Computed values

compound & symmetry & method & remark & result \\
\hline
OsFeMn2Si8 & I4/mmm & HSE & - & cell volume 311.3 Å³; number of formula units Z 2 \\
AuAgI2 & P63/mmc & GGA-PBEsol & - & cell volume 276.0 Å³; number of atoms in the cell 8; volume per atom 34.50 Å³ \\
Ni13Fe2La3 & Cmmm & r²SCAN & - & cell volume (Z = 2) 514.4 Å³ \\
Hg5PbSe6 & C2/m & r²SCAN & - & cell volume 615.2 Å³; number of formula units Z 2 \\
GaMnCrC & P-6m2 & r²SCAN & - & cell volume (Z = 2) 93.44 Å³ \\
TiMnO4 & I41md & PBE+U & - & cell volume 244.8 Å³; number of formula units Z 4; volume per atom 10.20 Å³ \\
ZnSrO2 & Cmcm & BLYP & - & cell volume (Z = 4) 236.4 Å³ \\
NaBF4 & I41/a & r²SCAN & - & cell volume 254.6 Å³; number of atoms in the cell 24 \\
ordered Hf0.5Zr0.5N & P-6m2 & LDA & - & cell volume (4 atoms) 45.43 Å³ \\
TaTiGe & Pmmn & PET-OMAD-S (machine-learned potential) & - & cell volume (6 atoms) 99.91 Å³; volume per atom 16.65 Å³ \\
CuMnNi2 & C2/c & HSE & not the ground state & cell volume (Z = 4) 200.3 Å³ \\
KSeO4 & P-1 & GGA-PBEsol & - & cell volume 211.1 Å³; number of formula units Z 2 \\
cubic TaC & - & revPBE & - & cell volume 90.77 Å³; number of atoms in the cell 8; volume per atom 11.35 Å³ \\
Co3ZrSi2 & C2/m & r²SCAN & - & cell volume 461.5 Å³; number of formula units Z 6 \\
Ag2BaBr8 & I422 & r²SCAN & doubtful: it relaxed to a cell whose proportions differ from the given one's by over 8% & cell volume 743.7 Å³; number of formula units Z 2; volume per atom 33.81 Å³ \\
ScMg2N & R-3m & LDA & - & cell volume (hexagonal axes, Z = 3) 201.7 Å³; volume per atom 16.80 Å³ \\